Simulation summary

Sc9CsSe12 in P31m, trigonal / DFT (PBEsol) / unit-cell volume (Z = 1): 567.6 Å³
GeSi4C5 in I-4 / DFT (PBEsol) / cell volume V: 212.6 Å³ / number of atoms in the cell: 20 / volume per atom: 10.63 Å³
Pt4Au2Se3S3 in P3m1 / HSE03 / cell volume: 232.2 Å³ / number of formula units Z: 1
PdCdCs2F6 in I4/mmm, tetragonal / r2SCAN meta-GGA / unit cell volume: 372.6 Å³ / number of atoms in the cell: 20